First-principles data

Al3AuGe2Sr3 in P-62m / r2SCAN / occupation n_4p per Ge atom: 3.6 / germanium 4p band centre (filled states only, Fermi level at zero): -1.90 eV
ScMgPt2 in P4/mmm / r2SCAN / occupation n_3d per Sc atom: 1.9 / scandium 3d band centre (filled states only, Fermi level at zero): -3.23 eV / occupation n_5d per Pt atom: 9.2 / platinum 5d band centre (filled states only, Fermi level at zero): -3.76 eV
AgGa4La5 in P4/mmm / r2SCAN / occupation n_5d per La atom: 2.2 / lanthanum 5d band centre (filled states only, Fermi level at zero): -1.84 eV / occupation n_4f per La atom: 0.2 / lanthanum 4f band centre (filled states only, Fermi level at zero): -1.06 eV / occupation n_4d per Ag atom: 9.8 / silver 4d band centre (filled states only, Fermi level at zero): -4.94 eV
BiMnO3 in C2/c / r2SCAN+U / occupation n_2p per O atom: 5.0 / occupied O 2p band centre relative to the VBM: -3.86 eV
Ti2ON2 in P1 / r2SCAN / occupation n_3d per Ti atom: 2.1 / occupied Ti 3d band centre relative to the VBM: -3.26 eV / occupation n_2p per O atom: 4.9 / occupied O 2p band centre relative to the VBM: -4.00 eV / occupation n_2p per N atom: 4.1 / occupied N 2p band centre relative to the VBM: -2.53 eV
CrOTe2Y in C2/m / r2SCAN / occupation n_5s per Te atom: 1.8 / tellurium 5s band centre (filled states only, Fermi level at zero): -11.47 eV / occupation n_5p per Te atom: 4.5 / tellurium 5p band centre (filled states only, Fermi level at zero): -3.00 eV
InRu4Sc3 in R-3m / r2SCAN / occupation n_5p per In atom: 2.1 / indium 5p band centre (filled states only, Fermi level at zero): -3.03 eV
In3K3O8Ru in R-3m / r2SCAN / occupation n_4d per Ru atom: 5.8 / occupied Ru 4d band centre relative to the VBM: -3.65 eV / occupation n_2p per O atom: 5.0 / occupied O 2p band centre relative to the VBM: -3.59 eV
CaIr2SiZn in P4/nmm / r2SCAN / occupation n_5d per Ir atom: 8.4 / iridium 5d band centre (filled states only, Fermi level at zero): -2.79 eV / occupation n_3d per Zn atom: 10 / zinc 3d band centre (filled states only, Fermi level at zero): -7.14 eV / occupation n_3p per Si atom: 2.9 / silicon 3p band centre (filled states only, Fermi level at zero): -4.30 eV
Ag7F31Te6 in P1 / r2SCAN / occupation n_4d per Ag atom: 10 / occupied Ag 4d band centre relative to the VBM: -0.78 eV / occupation n_5s per Te atom: 1.6 / occupied Te 5s band centre relative to the VBM: -8.85 eV / occupation n_5p per Te atom: 1.5 / occupied Te 5p band centre relative to the VBM: -5.88 eV
Cu2Pt5Sn in Pbam / r2SCAN / occupation n_5d per Pt atom: 9.1 / platinum 5d band centre (filled states only, Fermi level at zero): -3.26 eV / occupation n_3d per Cu atom: 9.7 / copper 3d band centre (filled states only, Fermi level at zero): -2.35 eV / occupation n_5s per Sn atom: 1.3 / tin 5s band centre (filled states only, Fermi level at zero): -8.79 eV
Zr3Pt2AuAl3 in P-62m / r2SCAN / occupation n_4d per Zr atom: 3.0 / zirconium 4d band centre (filled states only, Fermi level at zero): -2.49 eV / occupation n_5d per Pt atom: 8.9 / platinum 5d band centre (filled states only, Fermi level at zero): -4.17 eV / occupation n_5d per Au atom: 9.4 / gold 5d band centre (filled states only, Fermi level at zero): -6.33 eV
LaMg11Ni in C2/m / r2SCAN / occupation n_5d per La atom: 3.2 / lanthanum 5d band centre (filled states only, Fermi level at zero): -1.21 eV / occupation n_4f per La atom: 0.1 / lanthanum 4f band centre (filled states only, Fermi level at zero): -0.90 eV / occupation n_3d per Ni atom: 9.1 / nickel 3d band centre (filled states only, Fermi level at zero): -1.29 eV
As2Ni2PaTh in P-3m1 / r2SCAN / occupation n_6d per Th atom: 2.9 / thorium 6d band centre (filled states only, Fermi level at zero): -2.75 eV / occupation n_5f per Th atom: 0.5 / thorium 5f band centre (filled states only, Fermi level at zero): -2.13 eV / occupation n_6d per Pa atom: 3.4 / protactinium 6d band centre (filled states only, Fermi level at zero): -2.93 eV
MgO16P4Sn2Sr2Zn2 in P1 / r2SCAN / occupation n_3p per P atom: 1.0 / occupied P 3p band centre relative to the VBM: -6.58 eV / occupation n_2p per O atom: 5.1 / occupied O 2p band centre relative to the VBM: -4.41 eV
Al4CoNiY2 in Amm2 / r2SCAN / occupation n_3p per Al atom: 2.3 / aluminum 3p band centre (filled states only, Fermi level at zero): -2.78 eV
C30H26F8N4O2 in P-1 / r2SCAN+rVV10 / occupation n_2p per N atom: 3.3 / occupied N 2p band centre relative to the VBM: -4.90 eV / occupation n_2p per F atom: 5.2 / occupied F 2p band centre relative to the VBM: -6.35 eV
C14H23NO2 in P-1 / r2SCAN+rVV10 / occupation n_2p per C atom: 2.9 / occupied C 2p band centre relative to the VBM: -4.42 eV / occupation n_1s per H atom: 0.7 / occupied H 1s band centre relative to the VBM: -4.64 eV / occupation n_2p per O atom: 4.7 / occupied O 2p band centre relative to the VBM: -2.83 eV
PdRhSnTi in I-4m2 / r2SCAN / occupation n_5s per Sn atom: 1.3 / tin 5s band centre (filled states only, Fermi level at zero): -8.77 eV / occupation n_5p per Sn atom: 3.0 / tin 5p band centre (filled states only, Fermi level at zero): -4.04 eV
BaNiSb2 in Fmm2 / r2SCAN+rVV10 / occupation n_5p per Sb atom: 3.9 / antimony 5p band centre (filled states only, Fermi level at zero): -2.64 eV
GePt4Sr2Zn3 in P-4m2 / r2SCAN / occupation n_5d per Pt atom: 9.3 / platinum 5d band centre (filled states only, Fermi level at zero): -3.26 eV / occupation n_3d per Zn atom: 10 / zinc 3d band centre (filled states only, Fermi level at zero): -7.26 eV / occupation n_4s per Ge atom: 1.6 / germanium 4s band centre (filled states only, Fermi level at zero): -8.89 eV
Ac2LiNpS5 in Cmc21 / r2SCAN / occupation n_6d per Ac atom: 1.7 / occupation n_5f per Ac atom: 0.4 / occupied Ac 5f band centre relative to the VBM: -2.94 eV / occupation n_6d per Np atom: 1.9 / occupation n_5f per Np atom: 4.2 / occupied Np 5f band centre relative to the VBM: -0.38 eV
Al2Ba5ClIn2IrO13 in P63/mmc / r2SCAN / occupation n_3p per Cl atom: 5.7 / occupied Cl 3p band centre relative to the VBM: -2.78 eV
CoSbP in Pbca / r2SCAN / occupation n_3d per Co atom: 8.0 / occupied Co 3d band centre relative to the VBM: -1.96 eV / occupation n_5s per Sb atom: 1.7 / occupied Sb 5s band centre relative to the VBM: -9.11 eV / occupation n_5p per Sb atom: 3.2 / occupied Sb 5p band centre relative to the VBM: -3.42 eV